DFT results

Ti$_4$GeV$_2$O$_{15}$ in C2/c / r2SCAN+U / cell volume V (Z = 4): 901.1 Å³ / volume per atom: 10.24 Å³
In2NSb in Pmc21 / r2SCAN meta-GGA / unit cell volume (8 atoms): 190.9 Å³
VAg$_4$ in C2/m / PET-OMat-S (machine-learned potential) / volume of the conventional unit cell (10 atoms): 173.6 Å³
CaV$_4$O$_8$ in C2/m / r2SCAN+U / cell volume V (26 atoms): 330.2 Å³
Sr4Bi2Te in I-42d / r2SCANh / cell volume V (28 atoms): 1034 Å³ / volume per atom: 36.93 Å³
Ba$_2$Au$_2$Zn in C2/m / HSE03 / volume of the conventional unit cell: 624.1 Å³ / number of atoms in the cell: 20
Ba$_4$LiZn in P4/mmm / DFT (PBEsol) / cell volume: 255.8 Å³ / number of atoms in the cell: 6 / volume per atom: 42.63 Å³
LaY$_2$NO$_2$ in P-3m1 / BEEF-vdW / conventional cell volume: 92.58 Å³ / number of atoms in the cell: 6